First-principles data

amorphous Si59Mg41 oxynitride with 21% N was studied in r2SCAN with HSE06's shift (remark: a learned potential made the glass), where its computed Tauc-plot optical bandgap equals 5.498 eV and its index of refraction at 633 nm equals 1.671.

Within r2SCAN with HSE06's shift, amorphous Si59Al22B19 oxynitride with 49% N (remark: a learned potential made the glass) is found to have a computed Tauc-plot optical bandgap of 5.214 eV and an index of refraction at 633 nm of 1.764.

glassy HfO2–SiO2–Al2O3 (46.5 mol% HfO2, 37.2 mol% SiO2, 16.3 mol% Al2O3) was studied in r2SCAN with HSE06's shift (remark: a learned potential made the glass), where its computed Tauc-plot optical bandgap equals 5.862 eV and its index of refraction at 633 nm equals 1.806.

Within r2SCAN with HSE06's shift, amorphous Al0.5B0.5OxNy (N/(N+O) = 0.23) (remark: a learned potential made the glass) is found to have a computed Tauc-plot optical bandgap of 5.633 eV and an index of refraction at 633 nm of 1.688.

glassy Zr0.54Hf0.46O0.96N0.69 was studied in r2SCAN with HSE06's shift (remark: a learned potential made the glass), where its computed Tauc-plot optical bandgap equals 3.195 eV and its index of refraction at 633 nm equals 2.501.

Within r2SCAN with HSE06's shift, amorphous Ge30In19Te36S15 (remark: a learned potential made the glass; this method failed a lab check: Tauc gap, between like materials) is found to have a computed Tauc-plot optical bandgap of 0.314 eV.

amorphous Hf67Sc33 oxide was studied in r2SCAN with HSE06's shift (remark: a learned potential made the glass), where its computed Tauc-plot optical bandgap equals 5.433 eV and its index of refraction at 633 nm equals 2.095.

glassy Ge30As5Se65 (at.%) was studied in r2SCAN with HSE06's shift (remark: a learned potential made the glass; this method failed a lab check: Tauc gap, between like materials), where its computed Tauc-plot optical bandgap equals 1.545 eV.

Within r2SCAN with HSE06's shift, glassy Si0.55Al0.45O0.92N0.57 (remark: a learned potential made the glass) is found to have a computed Tauc-plot optical bandgap of 5.319 eV and an index of refraction at 633 nm of 1.779.

amorphous Si40Al25Ge22B13 oxide was studied in r2SCAN with HSE06's shift (remark: a learned potential made the glass), where its computed Tauc-plot optical bandgap equals 5.394 eV and its index of refraction at 633 nm equals 1.546.

Within r2SCAN with HSE06's shift, glassy Ge20As20Te27Se33 (at.%) (remark: a learned potential made the glass; this method failed a lab check: Tauc gap, between like materials) is found to have a computed Tauc-plot optical bandgap of 1.019 eV.

glassy Se60S30As10 was studied in r2SCAN with HSE06's shift (remark: a learned potential made the glass; this method failed a lab check: Tauc gap, between like materials), where its computed Tauc-plot optical bandgap equals 1.570 eV.

Within r2SCAN with HSE06's shift, glassy HfO2–Al2O3–La2O3 (76.5 mol% HfO2, 14.8 mol% Al2O3, 8.6 mol% La2O3) (remark: a learned potential made the glass) is found to have a computed Tauc-plot optical bandgap of 5.668 eV and an index of refraction at 633 nm of 2.013.